Calculated properties

DFT (PBEsol) predicts that Mg2AuAlTe4 (magnesium gold aluminum telluride) (I-42m, No. 121) has a cell volume of 500.7 Å³ and a number of formula units Z of 2.
DFT (r2SCAN) predicts that IrSiS (P21/c, No. 14) has a unit cell volume of 191.3 Å³ and a number of formula units Z of 4.
r2SCAN+SOC gives intermetallic SrMg2AuGa (I4mm, No. 107) a unit cell volume (10 atoms) of 237.8 Å³.
PBE+U predicts that Co2Ba3Si4O14 (C2, No. 5) has a unit cell volume (46 atoms) of 633.9 Å³.
MACE-MPA-0 (machine-learned potential) predicts that Ga4SiO8 (C2/m, No. 12) has a unit cell volume (26 atoms) of 282.3 Å³.
DFT (r2SCAN) predicts that Ti8AlC4 (P63/mmc) has a volume of the unit cell of 348.4 Å³ and a number of atoms in the cell of 26.
MACE-MPA-0 (machine-learned potential) predicts that Ba5Bi2O2 (barium bismuth oxide) (P4/mmm, No. 123) has a cell volume of 319.5 Å³ and a number of formula units Z of 1.
DFT-LDA gives TiSe2 (P42/nmc) a volume of the unit cell (6 atoms) of 120.9 Å³.
DFT (r2SCAN) predicts that AlAu3O6 (C2/m) has a unit-cell volume (20 atoms) of 244.9 Å³ and a volume per atom of 12.25 Å³.
DFT (r2SCAN) predicts that MgInI3 (Cmcm) has a conventional cell volume of 725.4 Å³ and a number of formula units Z of 4.
mBEEF predicts that intermetallic Ti2MoAl3 (Cmmm, No. 65) has a unit cell volume of 185.3 Å³ and a number of formula units Z of 2.
DFT (r2SCAN) predicts that LiCu2Si (lithium copper silicide) (Fm-3m, No. 225) has a volume of the conventional unit cell of 187.6 Å³ and a number of atoms in the cell of 16.
DFT (PBEsol) gives Ti4CrN5 (titanium chromium nitride) (I4/mmm, No. 139) (remark: not the ground state) a unit cell volume of 182.7 Å³, a number of formula units Z of 2 and a volume per atom of 9.135 Å³.
DFT (r2SCAN) gives intermetallic GdAg2 (I4/mmm, No. 139) a volume of the unit cell of 130.6 Å³ and a number of formula units Z of 2.
DFT (r2SCAN) predicts that half-Heusler PtTiGe has a unit cell volume of 210.3 Å³ and a number of atoms in the cell of 12.
PBE+D3(BJ) predicts that Re4Se3Te5 (Pm, No. 6) has a unit cell volume of 269.1 Å³ and a number of formula units Z of 1.
PET-OMat-S (machine-learned potential) gives PdSi (palladium silicide) (Pmmn, No. 59) a volume of the conventional unit cell of 57.75 Å³ and a number of formula units Z of 2.
DFT (PBEsol) predicts that NbC (P63/mmc) has a unit cell volume (4 atoms) of 43.74 Å³.
r2SCAN+U predicts that CrWF6 (chromium tungsten fluoride) (R-3, No. 148) has a volume of the unit cell (hexagonal axes) of 310.1 Å³, a number of atoms in the cell of 24 and a volume per atom of 12.92 Å³.
DFT (r2SCAN) predicts that Ta4FeC2 (tantalum iron carbide) (Cmcm, No. 63) has a volume of the conventional unit cell (Z = 4) of 371.8 Å³.
DFT (PBEsol) predicts that intermetallic LaRu2Al2 (I4/mmm, No. 139) has a volume of the conventional unit cell (Z = 2) of 186.5 Å³ and a volume per atom of 18.65 Å³.
DFT (PBEsol) gives MoN (molybdenum nitride) (P63/mmc, No. 194) a conventional cell volume (8 atoms) of 78.60 Å³.
DFT-LDA gives Sc3Al4Ge2 (P-62m) a volume of the unit cell of 152.8 Å³, a number of formula units Z of 1 and a volume per atom of 16.98 Å³.
SevenNet-l3i5 (machine-learned potential) predicts that Rh2CoAl3 (Cmmm) has a unit cell volume of 155.8 Å³ and a number of atoms in the cell of 12.